First-principles data

Compound; System; Theory; Remark; Result
a-O-Sr-Ti (20 at.% Sr and 20 at.% Ti, balance O); Ti-site Si, arithmetic mean over sites; HSE06; "this method missed its lab check; a learned potential made the glass; only 1 of 6 sites gave a value"; "vertical level above valence band (charge 0 to +1) -0.29 eV; vertical level below conduction band (charge 0 to +1) 5.25 eV"
amorphous La2Si2O7; La vacancy, mean over sites; HSE06; "this method missed its lab check; a learned potential made the glass; only 2 of 6 sites gave a value"; "vertical level above valence band (charge -3 to -2) 0.36 eV; vertical level below conduction band (charge -3 to -2) 5.46 eV"
a-O-Nb (28.6 at.% Nb, balance O); Nb-site W, arithmetic mean over sites; HSE06; "this method missed its lab check; a learned potential made the glass; only 1 of 6 sites gave a value"; "vertical level above valence band (charge -2 to -1) 3.25 eV; vertical level below conduction band (charge -2 to -1) 1.19 eV"
amorphous Sc2O3; interstitial O, mean over sites; HSE06; "this method missed its lab check; a learned potential made the glass"; "vertical level above valence band (charge +1 to 0) 2.79 eV; vertical level below conduction band (charge +1 to 0) 2.69 eV; vertical level above valence band (charge -1 to -2) 3.40 eV; vertical level below conduction band (charge -1 to -2) 2.08 eV; vertical level above valence band (charge -2 to -1) 0.16 eV; vertical level below conduction band (charge -2 to -1) 5.36 eV"